Calculated properties

Ir2Si3 in No. 36 by r2SCAN => mass per unit volume 10.83 g/cm³, decomposition energy (negative if stable) 187 meV per atom, cohesive energy 6.15 eV/atom, electronic DOS g(E_F) 0.17 per eV per atom
glassy Hf0.54Y0.3Al0.16O0.885N0.59 by r2SCAN+rVV10 (remark: a learned potential made the glass) => mass density ρ_m 7.634 g/cm³, elastic modulus (E) 144.759 GPa, cation coordination number (mean) 5.675, bond length (mean) 2.167 angstrom, formation energy per atom (E_form) -2.852 eV/atom
Mn2Co2Al7 in No. 12 by r2SCAN => mass per unit volume 4.61 g/cm³, decomposition energy (negative if stable) 78 meV per atom, cohesive energy 4.03 eV/atom, electronic DOS g(E_F) 0.25 per eV per atom
glassy 53SiO2–47GeO2 (mol%) by r2SCAN+rVV10 (remark: a learned potential made the glass) => mass density ρ_m 2.840 g/cm³, elastic modulus (E) 53.725 GPa, cation coordination number (mean) 4.025, bond length (mean) 1.681 angstrom, formation energy per atom (E_form) -2.370 eV/atom
SiB2O5 in C2221, no spin by r2SCAN+rVV10 => mass per unit volume 2.36 g/cm³, cohesive energy 6.67 eV/atom
amorphous Ge16In13Se71 by r2SCAN+rVV10 (remark: a learned potential made the glass) => mass density ρ_m 4.608 g/cm³, elastic modulus (E) 19.714 GPa, average coordination number Z 2.793, bond length (mean) 2.487 angstrom, formation energy per atom (E_form) -0.262 eV/atom
LiW12Rh60 in No. 44, no spin by r2SCAN => mass per unit volume 13.67 g/cm³, cohesive energy 5.96 eV/atom, electronic DOS g(E_F) 0.727 per eV per atom
Mn4NiSb4 in No. 194 by r2SCAN => mass per unit volume 7.18 g/cm³, decomposition energy (negative if stable) 93 meV per atom, cohesive energy 3.27 eV/atom, electronic DOS g(E_F) 0.47 per eV per atom
Al7O2F17 in No. 15 by r2SCAN => mass per unit volume 3.09 g/cm³, decomposition energy (negative if stable) 82 meV per atom, cohesive energy 5.48 eV/atom
ordered Y3Zn0.5Cd0.5N in No. 51, 2 + 2 superlattice by r2SCAN => mass per unit volume 5.666 g/cm³, mean nearest-neighbor separation 2.564 angstrom, a 5.032 angstrom, lattice constant b 8.553 angstrom, c-axis length 10.07 angstrom, mean interatomic distance between zinc and its 8 nearest neighbouring atoms 3.103 angstrom
ordered VSi0.75Ge0.25S in No. 121 by r2SCAN+rVV10 => mass per unit volume 4.891 g/cm³, mean nearest-neighbor separation 2.462 angstrom, a 4.807 angstrom, c-axis length 14.37 angstrom, ⟨d⟩ from the V site to its 9 NNs 2.551 angstrom
ScZr2N in No. 65 by r2SCAN => mass per unit volume 5.485 g/cm³, mean nearest-neighbor separation 2.242 angstrom, a 4.672 angstrom, lattice constant b 9.607 angstrom, c-axis length 3.257 angstrom, ⟨d⟩ from the Zr site to its 2 NNs 2.210 angstrom
Mn5Co in No. 65 by r2SCAN => mass per unit volume 6.80 g/cm³, decomposition energy (negative if stable) 52 meV per atom, cohesive energy 3.54 eV/atom, electronic DOS g(E_F) 0.66 per eV per atom
melt-quenched amorphous Cu55Ta45 by r2SCAN (remark: a learned potential made the glass) => mass density ρ_m 13.106 g/cm³, average coordination number Z 12.333, bond length (mean) 2.752 angstrom, formation energy per atom (E_form) 0.168 eV/atom
LaMn2SnBi5 in No. 11 by r2SCAN+rVV10 => mass per unit volume 9.01 g/cm³, decomposition energy (negative if stable) 35 meV per atom, cohesive energy 3.33 eV/atom, electronic DOS g(E_F) 0.34 per eV per atom
SnS in Cmcm by r2SCAN+rVV10 (remark: elastically unstable) => mass per unit volume 4.17 g/cm³; vs expt.: SnS (herzenbergite, Pnma): density = 5.2 g/cm³ (from X-ray cell)
glassy 47.3HfO2–42.9SiO2–9.9Al2O3 (mol%) by r2SCAN+rVV10 (remark: a learned potential made the glass) => mass density ρ_m 5.478 g/cm³, elastic modulus (E) 106 GPa, cation coordination number (mean) 4.97, bond length (mean) 1.903 angstrom, formation energy per atom (E_form) -3.30 eV/atom
glassy 84.2ZrO2–10.5SiO2–5.3Ta2O5 (mol%) by r2SCAN+rVV10 (remark: a learned potential made the glass) => mass density ρ_m 5.545 g/cm³, elastic modulus (E) 127.362 GPa, cation coordination number (mean) 6.237, bond length (mean) 2.085 angstrom, formation energy per atom (E_form) -3.511 eV/atom
CaPdAuBi in No. 216 by r2SCAN (remark: elastically unstable) => mass per unit volume 10.6 g/cm³
SrRhBi2 in No. 63 by r2SCAN+rVV10 => mass per unit volume 8.94 g/cm³
glassy Al0.59Si0.41O1.415N0.193 by r2SCAN+rVV10 (remark: a learned potential made the glass) => mass density ρ_m 2.779 g/cm³, elastic modulus (E) 118.852 GPa, cation coordination number (mean) 4.226, bond length (mean) 1.748 angstrom, formation energy per atom (E_form) -2.823 eV/atom
L10 TiIr by r2SCAN => mass per unit volume 13.41 g/cm³, decomposition energy (negative if stable) 24 meV per atom, cohesive energy 6.82 eV/atom, electronic DOS g(E_F) 0.93 per eV per atom
glassy Si0.79Sc0.13Al0.08O1.241N0.436 by a learned potential => ρ_mass 2.668 g/cm³, atomic number density 76.598 atoms/nm³, mean coordination number (CN) of cations 4.182
tetragonal SrZrO3 in I4/mcm by r2SCAN => mass per unit volume 5.41 g/cm³; vs expt.: density = 5.3 g/cm³ (tetragonal perovskite, 1173 K, theoretical density)